Calculated properties

Sc3N2 (P-3m1) (+1% biaxial strain in the (0001) plane) was studied in HSE06, where its frequency of the lowest Γ-point optical mode (negative values denote imaginary frequencies) equals 152.3 cm^-1. orthorhombic ordered Si$_{0.5}$Ge$_{0.125}$Sn$_{0.375}$ (Cmm2) (+1.5% isotropic strain within the (001) plane) was studied in PBEsol, where its frequency of the lowest Γ-point optical mode (negative values denote imaginary frequencies) equals 53.40 cm^-1.